α-Al2O3 [R-3c], C on Al's site next to interstitial O | PBE0 (remark: some electrons of C_Al–O_i(-5) may be the host's own; C_Al–O_i(-5) may not be converged) | charge-state transition level (-3/-5) referenced to the VBM: 7.78 eV
V2RhGa intermetallic [I4/mmm] | r2SCAN | shear modulus: 94.7 GPa | elastic modulus: 246 GPa | transverse contraction ratio: 0.30 | density ρ: 8.48 g cm⁻³ | bulk modulus B: 201 GPa | universal anisotropic index: 0.86